Calculated properties

wolframite-type scandium niobate (wavelength: 193) was studied in HSE, where its refractive index at 193 nm on HSE06's bands equals 2.81 and its birefringence at 193 nm on HSE06's bands equals 0.444.